HfZrN2O [I4mm] was studied in DFT-PBEsol, where its cell volume V equals 173.2 Å³, its number of atoms in the cell equals 10 and its volume per atom equals 17.32 Å³.
Within DFT (r2SCAN), Sr<sub>2</sub>RuIO<sub>6</sub> [#2] is found to have a unit cell volume (80 atoms) of 1278 Å³.
Al3PAsSb [P3m1] was studied in MACE-MPA-0 (machine-learned potential), where its unit cell volume equals 145.2 Å³ and its number of formula units Z equals 1.
ordered Hf<sub>0.5</sub>Ti<sub>1.5</sub>Cu [#99] was studied in DFT (r2SCAN), where its unit cell volume (6 atoms) equals 96.12 Å³.
NbCo<sub>3</sub> [#186] was studied in DFT (r2SCAN), where its cell volume (Z = 6) equals 301.4 Å³.
Within HSE06+D3, C<sub>6</sub>H<sub>16</sub>CoN<sub>10</sub>O<sub>8</sub> [#2] is found to have a cell volume V (Z = 1) of 350.3 Å³.
Within DFT-PBE, L12 PtFe<sub>3</sub> [#221] is found to have a unit cell volume of 52.01 Å³ and a number of formula units Z of 1.
Within rev-vdW-DF2, ScZrV<sub>2</sub>Bi<sub>2</sub> [#107] is found to have a unit-cell volume of 248.8 Å³ and a number of formula units Z of 2.
Ag<sub>2</sub>Zn<sub>3</sub>Ga<sub>3</sub> [#155] was studied in DFT (r2SCAN), where its unit cell volume (hexagonal axes, Z = 3) equals 385.7 Å³.
Within DFT-PBEsol, Ti2NbGe6 [C222] is found to have a unit cell volume of 280.7 Å³, a number of atoms in the cell of 18 and a volume per atom of 15.59 Å³.
HfSe<sub>2</sub> [#14] was studied in DFT-PBEsol, where its volume of the conventional unit cell (12 atoms) equals 268.1 Å³ and its volume per atom equals 22.34 Å³.
Within PET-OMat-S (machine-learned potential), Ca<sub>5</sub>Mg [#123] is found to have a unit cell volume of 232.0 Å³, a number of atoms in the cell of 6 and a volume per atom of 38.66 Å³.
Cs2CaH4 [I4/mmm] was studied in DFT (r2SCAN), where its cell volume V (14 atoms) equals 328.6 Å³ and its volume per atom equals 23.47 Å³.
ordered W<sub>0.25</sub>Mo<sub>0.75</sub>Te<sub>2</sub> [#25] was studied in rev-vdW-DF2, where its cell volume equals 304.6 Å³ and its number of atoms in the cell equals 12.
Within DFT-PBEsol, NaBrF [#139] is found to have a volume of the unit cell (12 atoms) of 230.4 Å³.
Within r2SCAN+rVV10, Tl<sub>2</sub>SeO<sub>4</sub> [#164] is found to have a cell volume V of 254.1 Å³ and a number of atoms in the cell of 14.